Simulation summary

[r2SCAN+U] rhombohedral F6 Ni1 Pt1 in R-3, #148: average vibrational frequency of the nickel atoms = 230 1/cm, average vibrational frequency of the platinum atoms = 199 1/cm, average vibrational frequency of the fluorine atoms = 347 1/cm
[r2SCAN] rhombohedral Al3 Ge3 Sr1 in R-3, #148: first-neighbor distance r(Al–Ge) = 2.53 Å, first-neighbor distance r(Sr–Ge) = 3.19 Å
[r2SCAN+rVV10] Ag3SnCl8 in C222: V/N = 24.6 Å³/atom
[r2SCAN+U] rhombohedral Cr1 Hg2 O6 Pa1 in R-3, #148: hull distance = 75 meV per atom, mass per unit volume = 9.93 g/cm³, formation energy E_f calculated with spin–orbit coupling (SOC) = -2.106 eV atom⁻¹
[PBE0] wurtzite aluminum nitride in P6₃mc, #186, Si–S complex (Si_Al–S_N): pair binding energy for (S_N–Si_Al)²⁺ from S_N¹⁺ + Si_Al¹⁺ (positive if bound) = -0.68 eV, pair binding energy for (S_N–Si_Al)¹⁺ from S_N⁰ + Si_Al¹⁺ (positive if bound) = 0.43 eV
[WC] (110)-oriented tetragonal Al1 Co2 W1 surface in P4/mmm, #123, 9.6 Å film: calculated energy gap = 0.00 eV
[r2SCAN] orthorhombic Ir3 Pt3 Ti2 in Pmmm, #47: g(EF) = 0.43 per eV per atom
[r2SCAN] tetragonal Ag1 C1 Ti2 in P4/nmm, #129: ΔHf = -0.50 eV atom⁻¹
[r2SCAN+D3(BJ)] monoclinic Al1 Sb1 Se4 in C2/m, #12, neutral Se interstitial (Seᵢ), 36-atom cell, from the pure elements (remark: doubtful: it includes the strain energy of another functional's geometry): ΔEf = 0.11 eV
[HSE06 + SOC] monoclinic As1 Rh1 S4 in C2/m, #12: intrinsic electrical conductivity divided by the relaxation time at 900 K = 0.0020 ×10¹⁸ per Ω m s
[r2SCAN+rVV10] film of orthorhombic ScAlN₂(010) [wurtzite (10-10)] on tetragonal BaHI(001): interface separation energy = 0.40 J m-2, closest atomic contact across the interface = 3.18 Å, interfacial dipole energy = 0.03 eV
[r2SCAN] (112)-oriented orthorhombic divanadium phosphide surface in Pnma, #62: vacuum work function = 4.23 eV
[r2SCAN] SrAg4Au in F-43m: imaginary dielectric function ε2 (interband only) at 0.5 eV = 53, imaginary dielectric function ε2 (interband only) at 0.75 eV = 41, imaginary dielectric function ε2 (interband only) at 1 eV = 34, imaginary dielectric function ε2 (interband only) at 1.25 eV = 30, imaginary dielectric function ε2 (interband only) at 1.5 eV = 20, imaginary dielectric function ε2 (interband only) at 2 eV = 11
[PBEsol] orthorhombic Al4 As1 P3 in Amm2, #38, neutral P vacancy (V_P) (site 2 of 4), 32-atom cell: calculated largest spacing between adjacent energy levels near the Fermi level = 0.688 eV, calculated electronic gap between occupied and empty levels = 0.000 eV
[r2SCAN+rVV10] tetragonal Al1 Sb4 Sr4 in P4₂/nmc, #137: incompressibility = 38 GPa
[r2SCAN+rVV10] orthorhombic Cl2 O11 Te6 in Cmcm, #63: average net Bader charge per Te atom = 2.46 e, average net Bader charge per Cl atom = -0.67 e, average net Bader charge per O atom = -1.22 e